Simulation summary

orthorhombic Al₃ScN₄ (space group Amm2) was studied in r2SCAN, where its cell length a equals 3.174 Å, its unit cell dimension b equals 6.389 Å, its c-axis length equals 9.013 Å, its crystal density equals 3.306 g/cm³, its average nearest-neighbor distance equals 1.915 Å and its min. N–1NN distance equals 1.871 Å.
Within PBEsol, cubic SnCu₄Ag (space group F4̄3m) is found to have a cell length a of 6.943 Å, a crystal density of 9.540 g/cm³ and an average nearest-neighbor distance of 2.592 Å.